Calculated properties

[BLYP] B2 CoAl (remark: without LO-TO splitting): highest Γ-point phonon frequency = 292 cm^-1
[PET-MAD-S 1.6 (machine-learned potential)] Mg3Zn3S4Se2 (R3), superlattice with a 1 + 1 repeat: Hill shear modulus = 23.87 GPa, Hill-averaged Young's modulus = 63.37 GPa, C11 = 96.35 GPa, C12 = 47.02 GPa, C13 = 39.57 GPa, C33 = 105.2 GPa
[HSE06] Ra2NbMoO6 (Fm-3m): Js = 0.00 T
[r²SCAN] KGaSnO4 (C2/m): cell volume per atom = 14.8 Å3/atom